When Cs3Rb2VF9 [P-1] is calculated with r2SCAN+U, the site-projected magnetic moment of V is 0.79 μB. We ran r2SCAN+U on Ca3Ni2V3O12 [I-42d] and found that its site-projected magnetic moment of Ni is 1.67 μB. When CaNi4Zn [F-43m] is calculated with DFT-r2SCAN, the site-projected magnetic moment of Ca is -0.03 μB and the site-projected magnetic moment of Ni is 0.43 μB. We ran DFT-r2SCAN on Ba2TiIrO6 [Fm-3m] and found that its site-projected magnetic moment of Ti is -0.05 μB, its site-projected magnetic moment of Ir is 0.44 μB and its site-projected magnetic moment of O is 0.08 μB. We ran DFT-r2SCAN on SrNi3 [Pmmn] and found that its site-projected magnetic moment of Sr is -0.03 μB. When NiPdAu [P4/nmm] is calculated with DFT-r2SCAN, the site-projected magnetic moment of Ni is 0.90 μB and the site-projected magnetic moment of Pd is 0.17 μB. When Li5NiCl8 [Cmmm] is calculated with r2SCAN+U, the site-projected magnetic moment of Ni is 1.17 μB. When Li3Mn2HfSe6 [C2/m] is calculated with DFT-r2SCAN, the site-projected magnetic moment of Mn is 4.23 μB and the site-projected magnetic moment of Hf is 0.04 μB. When NaCuUS3 [Cmcm] is calculated with DFT-r2SCAN, the site-projected magnetic moment of Cu is -0.05 μB and the site-projected magnetic moment of U is 1.94 μB. When Cs2PuBr4 [I4/mmm] is calculated with r2SCAN+U, the site-projected magnetic moment of Pu is 5.53 μB. We ran DFT-r2SCAN on Ti4Co5Ni [P4/mmm] and found that its site-projected magnetic moment of Ni is 0.72 μB. We ran r2SCAN+U on RaCo2(PO4)2 [R-3] and found that its site-projected magnetic moment of Co is 2.63 μB. We ran r2SCAN+U on copper manganite (CuMn2O4) [Imma] and found that its site-projected magnetic moment of Cu is -0.33 μB. We ran DFT-r2SCAN on Ba2Be2PuO6 [R-3m] and found that its site-projected magnetic moment of Pu is 3.54 μB. We ran DFT-r2SCAN on Fe2Pt8Ga [C2/m] and found that its site-projected magnetic moment of Fe is 3.44 μB. We ran r2SCAN+rVV10 on CsLiPuCl5 [C2/c] and found that its site-projected magnetic moment of Pu is 4.71 μB. When HfZrCu3 [Cmcm] is calculated with DFT-r2SCAN, the site-projected magnetic moment of Hf is 0.12 μB. When Sr2CaAmO6 [P21/c] is calculated with DFT-r2SCAN, the site-projected magnetic moment of Am is 3.20 μB. We ran DFT-r2SCAN on Sc2ZnIn [Fm-3m] and found that its site-projected magnetic moment of Sc is 0.05 μB. We ran r2SCAN+rVV10 on EuY2Se3 [P-3m1] and found that its site-projected magnetic moment of Eu is 6.83 μB. We ran DFT-r2SCAN on FeNi2Pt [P4/mmm] and found that its site-projected magnetic moment of Fe is 3.36 μB, its site-projected magnetic moment of Ni is 0.91 μB and its site-projected magnetic moment of Pt is 0.39 μB. When HgCr4Se8 [F-43m] is calculated with DFT-r2SCAN, the site-projected magnetic moment of Cr is 2.83 μB. When Tl2MnFeCl6 [C2/m] is calculated with r2SCAN+U+rVV10, the site-projected magnetic moment of Mn is 4.43 μB and the site-projected magnetic moment of Fe is -3.56 μB. When K3LiOs2O9 [P63/mmc] is calculated with DFT-r2SCAN, the site-projected magnetic moment of Os is 0.39 μB. When Mn3Ir [Pmmn] is calculated with DFT-r2SCAN, the site-projected magnetic moment of Ir is 0.20 μB. We ran DFT-r2SCAN on Tl2SrNpF8 [Pmmm] and found that its site-projected magnetic moment of Np is 2.61 μB. We ran r2SCAN+U on CuFe3(PO4)4 [Pm] and found that its site-projected magnetic moment of Cu is -1.00 μB. We ran r2SCAN+U on CaMg30NiO32 [P4/mmm] and found that its site-projected magnetic moment of Ni is 1.69 μB. When Li2CePuF8 [I-4] is calculated with r2SCAN+U, the site-projected magnetic moment of Ce is 0.95 μB and the site-projected magnetic moment of Pu is 4.45 μB. We ran DFT-r2SCAN on Ca2PdInO6 [P21/c] and found that its site-projected magnetic moment of Pd is 0.27 μB. When Hf3CoRu2 [P4/mmm] is calculated with DFT-r2SCAN, the site-projected magnetic moment of Co is 1.48 μB and the site-projected magnetic moment of Ru is 0.06 μB. When Tl2AgCrS4 [C2/c] is calculated with r2SCAN+rVV10, the site-projected magnetic moment of Cr is 1.25 μB.